Computed values

compound, space group, functional, bulk modulus K [GPa]
In2Al, I4/mcm, r²SCAN, 50
Y2Ni2Al3, C2/m, r²SCAN, 98
Fe9Ga, P4/m, r²SCAN, 164
half-Heusler ZrRuTe, -, r²SCAN, 151
HfZrW4, F-43m, MACE-MPA-0 (machine-learned potential), 242
MnFeF4, P21/c, r2SCAN+U, 100
Ba2Ca2BiPO, I4mm, r2SCAN+rVV10, 47
Hf4MoSi3, I4/mcm, SevenNet-l3i5 (machine-learned potential), 149
La2Pt2Sn, P4/mbm, r²SCAN, 92
ordered CdTe0.8Se0.2, R3m, r2SCAN+rVV10, 44
Mn2V3O8, Pca21, r2SCAN+U, 139
ScAgSn2, P4/mmm, r²SCAN, 76